DFT results

DFT-r2SCAN predicts that FePd2Pt (P21/m) has an avg. Bader charge (Fe) of 0.90 e, an avg. Bader charge (Pd) of -0.17 e and an avg. Bader charge (Pt) of -0.56 e.